DFT results

- ZnHfO3 in R3c, No. 161: HSE06 (remark: doubtful: it includes the strain energy of another functional's geometry) formation enthalpy -2.73 eV atom⁻¹
- Ag2PdF8 in P2_1/c, No. 14: r²SCAN mh at 15° to [100] 2.6 m_e, hole effective mass at 15° from the c* axis 7.8 m_e, hole mass along the b-axis 26 m_e